Q: What does r²SCAN give for Ta₂RhB₂ (P4/mbm, tetragonal)?
A: The calculated band gap in the presence of spin-orbit coupling is 0.00 eV.

Task: estimate the r²SCAN result for La₃InSn₃ (C2/m, monoclinic).
Answer: calculated band gap in the presence of spin-orbit coupling 0.00 eV

Q: What does r²SCAN give for CrNi₅Ir₂ (Pbam, orthorhombic)?
A: The calculated band gap in the presence of spin-orbit coupling is 0.00 eV.

Q: What does r²SCAN give for Y₄PtAsSe₂ (P2/m, monoclinic)?
A: The calculated band gap in the presence of spin-orbit coupling is 0.00 eV.

Q: What does r²SCAN give for VWMo (Amm2)?
A: The calculated band gap in the presence of spin-orbit coupling is 0.00 eV.

Task: estimate the HSE result for Y6C2TeS3 (C2/m).
Answer: calculated band gap in the presence of spin-orbit coupling 0.00 eV

Task: estimate the r²SCAN result for Hf₃Mn₂Fe (P4/mmm, tetragonal).
Answer: calculated band gap in the presence of spin-orbit coupling 0.00 eV

Q: What does r²SCAN give for Pd2ZrSn (P63/mmc)?
A: The calculated band gap in the presence of spin-orbit coupling is 0.00 eV.

Q: What does HSE give for Ni₂SbSe₂ (P6₃/mmc, hexagonal)?
A: The calculated band gap in the presence of spin-orbit coupling is 0.00 eV.

Q: What does r²SCAN give for TaAgAu2 (R3m)?
A: The calculated band gap in the presence of spin-orbit coupling is 0.00 eV.

Q: What does r2SCAN+rVV10 give for Rb₂IrCl₆ (Fm3̄m, cubic)?
A: The calculated band gap in the presence of spin-orbit coupling is 0.00 eV.

Task: estimate the HSE result for BaHfBi2 (R-3m).
Answer: calculated band gap in the presence of spin-orbit coupling 0.00 eV

Task: estimate the HSE result for ordered Hg₀.₈₇₅Cd₀.₁₂₅In₀.₁₂₅Ga₁.₈₇₅O₄ (R3m, rhombohedral).
Answer: calculated band gap in the presence of spin-orbit coupling 2.19 eV

Q: What does HSE give for NaAg₂BiO₄ (P4/nmm, tetragonal)?
A: The calculated band gap in the presence of spin-orbit coupling is 0.00 eV.

Q: What does r2SCAN+rVV10 give for Ta₅Se₂ (I4/mmm, tetragonal)?
A: The calculated band gap in the presence of spin-orbit coupling is 0.00 eV.

Task: estimate the r²SCAN result for Zr5BBi3 (P63/mcm).
Answer: calculated band gap in the presence of spin-orbit coupling 0.00 eV